Calculated properties

P4/mmm NbRu(101) on Pnma MgB4(101) | r²SCAN+rVV10 | shortest nearest-neighbor distance across the interface 2.33 angstrom | interface dipole (ID) 1.96 eV
P3<sub>2</sub>21 SiO<sub>2</sub>(01-11) on top of F-43m YPtSb(110) | r²SCAN+rVV10 | shortest nearest-neighbor distance across the interface 2.16 angstrom
Fm-3m YB<sub>12</sub>(111) on top of Fm-3m Na<sub>2</sub>Te(111) | r²SCAN+rVV10 | shortest nearest-neighbor distance across the interface 2.69 angstrom
Pbcn W<sub>2</sub>C(010) on top of C2/m MgV<sub>2</sub>O<sub>6</sub>(001) | r²SCAN+rVV10 | shortest nearest-neighbor distance across the interface 1.86 angstrom
F-43m BP(111)B on top of P6<sub>3</sub>/mmc WSe<sub>2</sub>(0001) | r²SCAN+rVV10 | shortest nearest-neighbor distance across the interface 3.45 angstrom | interface dipole (ID) 0.60 eV
F-43m GaP(111)B on top of Fd-3m C(111) | r²SCAN+rVV10 | shortest nearest-neighbor distance across the interface 1.86 angstrom
P63/mmc Ti2GaC(0001) on P-3m1 Ge2Sb2Te5(0001) | r²SCAN+rVV10 | shortest nearest-neighbor distance across the interface 2.65 angstrom | interface dipole (ID) 0.257 eV
Pm-3m ScAl<sub>3</sub>(100) on top of F-43m BN(100), lattice match 2 | r²SCAN+rVV10 | shortest nearest-neighbor distance across the interface 1.88 angstrom | interface dipole (ID) -2.92 eV